Computed values

r2SCAN, harmonic run on Ba2YTaO6 (I4/m) finished: band-edge frequency ratio f_upper/f_lower of the first phononic bandgap calculated with r2SCAN (1 if no gap exists) = 1.21, phonon zero-point energy computed with the r2SCAN functional = 52.1 meV/atom, r2SCAN phonon entropy S_ph(298 K) = 262 J/(mol K)
r²SCAN run on Ag3Sn with Pd on 9 of 18 Ag sites and Ga on 2 of 6 Sn sites (remark: it fails the test of stability) finished: relative volume change upon formation from the pure elements = -8.54 %, energy of formation ΔE_f = -0.310 eV/atom, energy relative to competing phases = 0.069 eV/atom
r²SCAN run on TaMnP (P-62m) finished: E_hull = 32 meV/atom, energy of cohesion = 5.60 eV atom⁻¹, electronic DOS g(E_F) = 0.42 per eV per atom, band value of the electronic specific heat coefficient = 2.97 mJ/(mol K²), crystal density = 11.1 g/cm^3, energy of formation including the spin-orbit interaction = -0.745 eV atom⁻¹
r²SCAN run on tetragonal La6MgIn (P4/mmm, #123) finished: E_hull = 94 meV/atom, energy of cohesion = 3.60 eV atom⁻¹, electronic DOS g(E_F) = 1.20 per eV per atom, band value of the electronic specific heat coefficient = 22.72 mJ/(mol K²), crystal density = 6.04 g/cm^3
r²SCAN run on tetragonal SrPdCuAs2 (P4/nmm, #129) finished: E_hull = 31 meV/atom, energy of cohesion = 3.81 eV atom⁻¹, electronic DOS g(E_F) = 0.43 per eV per atom, band value of the electronic specific heat coefficient = 5.05 mJ/(mol K²), crystal density = 7.04 g/cm^3
r²SCAN run on tetragonal Fe5RhIr2 (I4/mmm, #139) finished: E_hull = 0.0 meV/atom, energy of cohesion = 5.57 eV atom⁻¹, electronic DOS g(E_F) = 0.29 per eV per atom, band value of the electronic specific heat coefficient = 5.52 mJ/(mol K²), crystal density = 12.1 g/cm^3, energy of formation including the spin-orbit interaction = -0.188 eV atom⁻¹
r2SCAN+rVV10 run on SrY4Se5 (C2/m) finished: E_hull = 18 meV/atom, energy of cohesion = 5.38 eV atom⁻¹, electronic DOS g(E_F) = 0.40 per eV per atom, band value of the electronic specific heat coefficient = 9.4 mJ/(mol K²), crystal density = 5.63 g/cm^3
r2SCAN+rVV10 run on amorphous Ge35Te46Se19 (remark: a learned potential made the glass) finished: phonon contribution to the entropy at 300 K = 5.38 k_B per atom, zero-point vibrational energy = 22.7 meV/atom
r2SCAN, harmonic, at constant volume run on CoNiGaSnGe (P3m1) finished: C_V(298 K) from r2SCAN harmonic phonons = 118.5 J/(mol K)
r²SCAN run on Ta2VMn3 (P63/mmc) finished: E_hull = 21 meV/atom, energy of cohesion = 5.19 eV atom⁻¹, electronic DOS g(E_F) = 0.85 per eV per atom, band value of the electronic specific heat coefficient = 12.00 mJ/(mol K²), crystal density = 11.23 g/cm^3, energy of formation including the spin-orbit interaction = -0.145 eV atom⁻¹
r²SCAN run on MoPdPt (Imm2) finished: E_hull = 0.0 meV/atom, energy of cohesion = 5.39 eV atom⁻¹, electronic DOS g(E_F) = 0.65 per eV per atom, band value of the electronic specific heat coefficient = 4.62 mJ/(mol K²), crystal density = 14.72 g/cm^3, energy of formation including the spin-orbit interaction = -0.251 eV atom⁻¹
r2SCAN+rVV10 run on amorphous germanium-antimony-tellurium-selenium (9 at.% Ge, 17 at.% Sb, 10 at.% Te and 64 at.% Se) (remark: a learned potential made the glass) finished: phonon contribution to the entropy at 300 K = 5.30 k_B per atom, zero-point vibrational energy = 23.5 meV/atom